Calculated properties

| crystal | theory | hole effective mass mh* harmonically averaged over directions [m_e] |
|---|---|---|
| alumotantite (TaAlO4) | DFT (PBE) | 1.471 |